Simulation summary

* calcium-ferrite-type CaCo2O4: r2SCAN+U shear modulus 134 GPa, Young's modulus 332 GPa, Poisson ratio 0.24, density 5.64 g/cm³, hydrostatic bulk modulus 215 GPa, universal anisotropy index 0.12